Calculated properties

| Crystal | Symmetry | System | Theory | Remark | Result | experiment |
|---|---|---|---|---|---|---|
| (H3O)LiSO4 | Pna21, orthorhombic | Eu on the Li site (Eu_{Li}), in the growth that favours it most | r2SCAN with HSE06 band edges | further charges may be stable | E_f(q = +3, EF = E_VBM) -2.50 eV; E_f(q = +2, EF = E_VBM) -3.20 eV; E_f(q = +1, EF = E_VBM) -0.80 eV; E_f(q = 0, EF = E_VBM) 6.18 eV | - |
| AgIrRh4Ni2Al8 | Imm2, orthorhombic | - | vdW-DF-cx | doubtful: it includes the strain energy of another functional's geometry | enthalpy of formation -0.8 eV atom⁻¹ | - |
| full-Heusler Ni2HfSn | Fm-3m, cubic | - | DFT-r2SCAN | - | reflectance (λ = 450 nm) 43 %; reflectance (λ = 550 nm) 45 %; reflectance (λ = 633 nm) 42 %; reflectance (λ = 650 nm) 42 % | - |
| Au3Ge4 | C2/m | - | DFT-r2SCAN | - | ρλ figure of merit along the worst transport axis 16.3 ×10⁻¹⁶ Ω m² | - |
| Rb2Sc2Sb2O | I4/mmm | - | DFT-HSE06 | - | theoretical direct gap Eg^dir 0.51 eV; theoretical band gap with SOC 0.30 eV; theoretical minimum direct band gap with spin-orbit coupling 0.30 eV | - |
| film of La2BiO2 (103) on AlAs (110) | - | - | r2SCAN+rVV10 | - | closest atomic contact across the interface 1.79 Å; interface dipole Δ -1.54 eV | - |
| CuZnV2O6 | C2, monoclinic | - | r2SCAN+U | - | ρ_calc 4.49 g/cm^3; energy relative to competing phases 28 meV per atom | - |
| Zr2Pd2AlSb | I-42d, tetragonal | - | HSE06+SOC | - | σa/τ (undoped, 600 K) 0.0070 ×10¹⁸ per Ω m s; σa/τ (undoped, 900 K) 0.17 ×10¹⁸ per Ω m s; ratio of c-axis electrical conductivity to relaxation time at 600 K without doping 0.0051 ×10¹⁸ per Ω m s; ratio of c-axis electrical conductivity to relaxation time at 900 K without doping 0.13 ×10¹⁸ per Ω m s | - |
| Na2HgSe2 | I4/mmm, tetragonal | -1.6% biaxial strain in the (001) plane | DFT-PBEsol | - | energy difference ΔE with respect to the unstrained lattice 2.503 meV per atom; average in-plane stress (tensile positive) -0.897 GPa | - |
| La2PdSn | Amm2, orthorhombic | - | DFT-r2SCAN | metallic, and in good metals electrons carry most of the heat | Pugh's ratio B/G 2.76; longitudinal acoustic velocity 3.53 km/s; transverse wave speed cT 1.74 km/s; mean sound speed 1.96 km/s; ΘD 189 K; lower limit of lattice thermal conductivity 0.41 W/m-K | - |
| Rb2SeCl6 | Fm-3m, cubic | - | r2SCAN+rVV10 | - | hull distance 0.0 meV per atom; cohesive energy Ec 2.77 eV atom⁻¹; ρ_calc 3.15 g/cm^3 | density = 3.07 g/cm³ (cubic I1_1) |
| InF3 (indium fluoride) | R-3c, rhombohedral | Mg on the In site (Mg_{In}) | r2SCAN with HSE06 band edges | further charges may be stable | full width at half maximum of the emission band at 300 K for electron capture at charge 0 0.83 eV | - |